## Ca$_{2}$AgO$_{2}$Br$_{2}$ [I4/mmm, #139]
r²SCAN+rVV10 results
unit-cell volume: 268.0 Å³
number of atoms in the cell: 14

## NiPbH6 [R-3m]
PBEsol results
unit-cell volume (hexagonal axes): 208.7 Å³
number of atoms in the cell: 24

## TiV2TcO8 [C2/m]
r²SCAN+U results
unit-cell volume: 247.2 Å³
number of atoms in the cell: 24

## KMn$_{4}$NCl$_{6}$ [Pma2, #28]
HSE06 results
unit-cell volume (Z = 2): 602.9 Å³

## Ge [Cmmm]
r²SCAN results
unit-cell volume: 37.33 Å³
number of atoms in the cell: 2
volume per atom: 18.66 Å³

## Cs2CaCd2S4 [C2/m]
AM05 results
unit-cell volume: 518.9 Å³
number of atoms in the cell: 18

## SnCdO$_{2}$ [Imma, #74]
rev-vdW-DF2 results
unit-cell volume: 278.0 Å³
number of formula units Z: 4

## K$_{3}$Sm$_{2}$HoO$_{6}$ [C2/m, #12]
r²SCAN results
unit-cell volume: 399.1 Å³
number of formula units Z: 2